DFT results

crystal & symmetry & method & volume [Å³ per atom] \\
\hline
Ga2SiO3 & P4/n & DFT (r2SCAN) & 17.2 \\